Simulation summary

- platinum copper germanide (Pt4Cu3Ge) (I4/mmm): r2SCAN meta-GGA Pt 5d orbital occupancy per atom 9.1, centroid of the occupied Pt 5d PDOS (EF = 0) -3.48 eV, Cu 3d orbital occupancy per atom 9.7, centroid of the occupied Cu 3d PDOS (EF = 0) -2.48 eV, Ge 4s orbital occupancy per atom 1.5, centroid of the occupied Ge 4s PDOS (EF = 0) -9.87 eV
- Ag2 Cl1 Se1 (P2_1/c): r2SCAN meta-GGA Ag 4d orbital occupancy per atom 9.8, normalized first moment of the occupied Ag 4d projected density of states about the VBM -3.59 eV, Se 4p orbital occupancy per atom 4.5, normalized first moment of the occupied Se 4p projected density of states about the VBM -3.46 eV, Cl 3p orbital occupancy per atom 5.6, normalized first moment of the occupied Cl 3p projected density of states about the VBM -3.94 eV
- lanthanum yttrium ruthenium silicide (LaYRu2Si4) (Pm): r2SCAN meta-GGA Ru 4d orbital occupancy per atom 7.5, centroid of the occupied Ru 4d PDOS (EF = 0) -2.79 eV, Si 3p orbital occupancy per atom 2.7, centroid of the occupied Si 3p PDOS (EF = 0) -3.60 eV
- sodium lithium scandium chloride (NaLiScCl5) (C2/c): r²SCAN+rVV10 Sc 3d orbital occupancy per atom 1.5, Cl 3p orbital occupancy per atom 5.6, normalized first moment of the occupied Cl 3p projected density of states about the VBM -1.27 eV